Simulation summary

[r²SCAN+rVV10] Ca4As2O (I4/mmm): unit cell volume (14 atoms) = 339.1 Å³
[HSE06+D3] Ag2ZnSnTe3S (Cm): volume of the conventional unit cell = 451.5 Å³, number of atoms in the cell = 16, volume per atom = 28.22 Å³